## BeAg2GeTe3Se (P1, #1), (001) in-plane biaxial strain of -1.5%
HSE06 results
remark: without LO-TO splitting
highest Γ-point phonon frequency: 470 cm⁻¹

## D022 MoNi3 (I4/mmm)
EAM (force field) results
remark: without LO-TO splitting
highest Γ-point phonon frequency: 292 cm⁻¹

## LiCdIrH6 (F-43m, #216)
BLYP+D3(BJ)+SOC results
remark: without LO-TO splitting
highest Γ-point phonon frequency: 2130 cm⁻¹

## NbOBr3 (niobium oxide tribromide) (Aem2, #39)
PET-OMat-S+D3(BJ) (machine-learned potential) results
remark: without LO-TO splitting
highest Γ-point phonon frequency: 868 cm⁻¹

## Sr(AsF6)2 (Pm-3m)
r2SCAN results
remark: has imaginary modes; without LO-TO splitting
highest Γ-point phonon frequency: 787 cm⁻¹

## M-type hexaferrite LaFe12O19
r²SCAN+U results
remark: has imaginary modes; without LO-TO splitting
highest Γ-point phonon frequency: 724 cm⁻¹

## Sc4Co2Sn5 (C2/m, #12)
MACE-MPA-0 (machine-learned potential) results
remark: without LO-TO splitting
highest Γ-point phonon frequency: 245 cm⁻¹

## TaNbPt3 (Cmcm, #63)
HSE06 results
remark: without LO-TO splitting
highest Γ-point phonon frequency: 241 cm⁻¹

## MgCd3SeTe3 (Pmm2, #25), uniaxial strain ε = +1% along [010]
PBEsol results
remark: without LO-TO splitting
highest Γ-point phonon frequency: 260 cm⁻¹

## Na2CdSiSe4 (I-42m)
r2SCAN results
remark: without LO-TO splitting
highest Γ-point phonon frequency: 406 cm⁻¹

## Cd2Ga2S5 (P-3m1, #164), cell parameters taken from Mg2Ga2S5
rVV10 results
remark: without LO-TO splitting
highest Γ-point phonon frequency: 444 cm⁻¹

## Ti2FeIr2PdZn2 (P-4m2)
r2SCAN results
remark: without LO-TO splitting
highest Γ-point phonon frequency: 320 cm⁻¹

## Hg2Cd3SSe4 (Imm2, #44)
PET-OMat-S (machine-learned potential) results
remark: without LO-TO splitting
highest Γ-point phonon frequency: 247 cm⁻¹

## kotulskite (palladium monotelluride) (P63/mmc, #194), under uniaxial strain of -2.25% in the [0001] direction, other dimensions fixed
HISS results
remark: without LO-TO splitting
highest Γ-point phonon frequency: 207 cm⁻¹

## Ca3Sc2O6 (I4/mmm)
PBEsol results
remark: without LO-TO splitting
highest Γ-point phonon frequency: 711 cm⁻¹

## VCu2 (Immm, #71)
r2SCAN results
remark: without LO-TO splitting
highest Γ-point phonon frequency: 266 cm⁻¹

## AgB4O6F (C2, #5)
r²SCAN+rVV10 results
remark: without LO-TO splitting
highest Γ-point phonon frequency: 1477 cm⁻¹

## GeAs4S8 (F-43m, #216)
r2SCAN results
remark: without LO-TO splitting
highest Γ-point phonon frequency: 370 cm⁻¹

## Au3Cu (Pm-3m, #221), uniaxial strain ε = -4.5% along [111]
r2SCAN results
remark: without LO-TO splitting
highest Γ-point phonon frequency: 171 cm⁻¹

## Au2HgGeS2Te2 (Fmm2, #42)
WC results
remark: without LO-TO splitting
highest Γ-point phonon frequency: 324 cm⁻¹

## Xe (xenon) (P63/mmc, #194), at 4.5 gigapascals
vdW-DF3-opt1 results
remark: without LO-TO splitting
highest Γ-point phonon frequency: 104 cm⁻¹

## FeNi3Al4 (P4/mmm, #123), +2.4% (100) biaxial strain, out-of-plane dimension fixed
PBEsol results
remark: without LO-TO splitting
highest Γ-point phonon frequency: 338 cm⁻¹

## AlGe2Sb (I-42d, #122)
HSE06 results
remark: without LO-TO splitting
highest Γ-point phonon frequency: 372 cm⁻¹

## ZrHfMo (P3m1, #156)
PET-OMAD-S (machine-learned potential) results
remark: without LO-TO splitting
highest Γ-point phonon frequency: 169 cm⁻¹